Q: What does hybrid DFT (HSE06) give for Ti4Ga2GeC [P-3m1]?
A: The average DOS within approximately ±0.2 eV of the Fermi level is 0.391 states/eV per atom.

Task: estimate the hybrid DFT (HSE06) result for FeCo3Pd3 [Cm].
Answer: average DOS within approximately ±0.2 eV of the Fermi level 0.283 states/eV per atom, spin polarisation of the electronic states near the Fermi level -23.03 % and highest spin magnetic moment among all atomic sites 3.455 μB

Q: What does DFT-PBEsol give for Re4Fe2PtNi3 [P4mm]?
A: The average DOS within approximately ±0.2 eV of the Fermi level is 1.028 states/eV per atom, the spin polarisation of the electronic states near the Fermi level is 9.39 % and the highest spin magnetic moment among all atomic sites is 2.001 μB.

Task: estimate the r²SCAN+D3(BJ) result for HfZrS2Te2 [Cm] (ε_biax = -1% in the (100) plane).
Answer: average DOS within approximately ±0.2 eV of the Fermi level 0.089 states/eV per atom, ΔE vs. the undeformed cell 1.995 meV per atom and average of the two in-plane principal stresses (tension taken as positive) -1.133 GPa

Q: What does BEEF-vdW give for the SrIn8(100) surface [I4/mmm] (14.7 Å thick layer) (remark: doubtful)?
A: The average DOS within approximately ±0.2 eV of the Fermi level is 0.396 states/eV per atom.

Task: estimate the r²SCAN-L result for CuGa3 [Cmmm].
Answer: average DOS within approximately ±0.2 eV of the Fermi level 0.370 states/eV per atom and average electron speed at the Fermi level 11.24 10⁵ m/s

Q: What does optB86b-vdW give for LaRuNAs [P4/nmm]?
A: The average DOS within approximately ±0.2 eV of the Fermi level is 0.441 states/eV per atom.

Task: estimate the SG4 result for Nb3Ru [Pm-3n] (+1% uniaxial strain parallel to [111]).
Answer: average DOS within approximately ±0.2 eV of the Fermi level 0.718 states/eV per atom